Calculated properties

Ba6Mg23Si (Fm-3m, #225) by r²SCAN, quasi-harmonic to first order, at constant pressure, with the electrons' part, if any => CP (r²SCAN, T = 300 K) 747 J/(mol K)
Ni8GeSi7 (P-1) by r²SCAN, quasi-harmonic to first order, at constant pressure, with the electrons' part, if any => CP (r²SCAN, T = 300 K) 358 J/(mol K)
Fe2Ni3 (I4/mmm, #139) by r²SCAN, quasi-harmonic to first order, at constant pressure, with the electrons' part, if any => CP (r²SCAN, T = 300 K) 119.5 J/(mol K)
GdB2C2 (P4/mbm, #127) by r²SCAN, quasi-harmonic to first order, at constant pressure, with the electrons' part, if any => CP (r²SCAN, T = 300 K) 72.5 J/(mol K)
Ca3MgAl6O12 (R3m, #160) by r²SCAN, quasi-harmonic to first order, at constant pressure, with the electrons' part, if any => CP (r²SCAN, T = 300 K) 381 J/(mol K)
CuInSnSe4 (I-4, #82) by r²SCAN, quasi-harmonic to first order, at constant pressure, with the electrons' part, if any => CP (r²SCAN, T = 300 K) 168.7 J/(mol K)
columbite MgNb2O6 by r²SCAN, quasi-harmonic to first order, at constant pressure, with the electrons' part, if any => CP (r²SCAN, T = 300 K) 167.4 J/(mol K)
MgAl2Si2 (P-3m1, #164) by r²SCAN, quasi-harmonic to first order, at constant pressure, with the electrons' part, if any => CP (r²SCAN, T = 300 K) 112.5 J/(mol K)